Computed values

Compound & Symmetry & System & Functional & Result \\
\hline
(100) C15b CaMgNi$_4$ surface & - & outermost layer a half-occupied layer of Ca, subsurface 2 Ni & r²SCAN & magnetic moment within the atomic spheres of the uppermost Ni atoms 0.51 μ_B \\
(010) Li(O$_2$)$_4$ surface & P2/m & outermost layer a half-occupied layer of O, subsurface 2 O and LiO$_2$ & r²SCAN+rVV10 & magnetic moment within the atomic spheres of the uppermost O atoms 0.54 μ_B \\
(010) vanadium dioxide surface & Pca2$_1$ & outermost layer O, subsurface V, O and O & r²SCAN+U & magnetic moment within the atomic spheres of the uppermost V atoms 0.76 μ_B \\
orthorhombic Fe3B & Pnma & (010) surface, ending in Fe over FeB & r²SCAN & magnetic moment within the atomic spheres of the uppermost Fe atoms 2.73 μ_B \\
(110) Ag$_2$Cu$_2$TeO$_6$ surface & C2/m & outermost layer Cu, subsurface 2 O & r²SCAN & magnetic moment within the atomic spheres of the uppermost Cu atoms 0.56 μ_B \\
sederholmite (nickel selenide) & - & (10$\bar{1}$0) surface plane, outermost layer Se, subsurface 2 Ni & r²SCAN & magnetic moment within the atomic spheres of the uppermost Ni atoms 1.14 μ_B \\
(010) HfV$_2$O$_6$ surface & C2/m & outermost layer HfV$_2$O$_6$, subsurface HfV$_2$O$_6$ & r²SCAN+U & magnetic moment within the atomic spheres of the uppermost V atoms 0.71 μ_B \\
(20$\bar{1}$) CrTi$_2$Se$_6$ surface & C2/m & outermost layer 3 Se, subsurface CrTi$_2$ & r²SCAN+rVV10 & magnetic moment within the atomic spheres of the uppermost Cr atoms 2.68 μ_B \\